Computed values

We ran DFT-PBEsol on Pb2Ge3C (space group Cm) and found that its cell volume V is 285.3 Å³ and its number of atoms in the cell is 12.

When Ag7Mg (space group P-6m2) is calculated with DFT-PBE, the unit-cell volume (8 atoms) is 144.1 Å³.

We ran DFT (LDA) on B3P2As (space group Cm) and found that its cell volume V (Z = 4) is 286.1 Å³.

When Mg5Ni2O8 (space group I4/mmm) is calculated with r2SCAN+U, the unit cell volume is 286.5 Å³ and the number of atoms in the cell is 30.

When Hf4NiZn (space group Cmmm) is calculated with DFT-r2SCAN, the conventional cell volume is 223.4 Å³ and the number of formula units Z is 2.

When TiVMoRh (space group P4mm) is calculated with DFT-r2SCAN, the unit cell volume (4 atoms) is 58.16 Å³.

We ran rev-vdW-DF2 on ilmenite KSbO3 and found that its unit cell volume (hexagonal axes) is 468.9 Å³, its number of formula units Z is 6 and its volume per atom is 15.63 Å³.

We ran DFT-PBEsol on LaPd3Si (space group P4mm) and found that its unit cell volume (5 atoms) is 91.25 Å³.

We ran DFT-r2SCAN on KCr2RuO6 (space group C222_1) and found that its cell volume V (Z = 4) is 577.2 Å³ and its volume per atom is 14.43 Å³.

We ran DFT-r2SCAN on CsTlRuF6 (space group F-43m) and found that its volume of the unit cell (36 atoms) is 678.6 Å³.

When Cd2SnSiP4 (space group I-4) is calculated with DFT-r2SCAN, the cell volume V is 372.3 Å³ and the number of formula units Z is 2.

We ran r2SCAN+D3(BJ) on LuScH2Br4 (space group P-62m) and found that its volume of the conventional unit cell is 483.1 Å³ and its number of atoms in the cell is 24.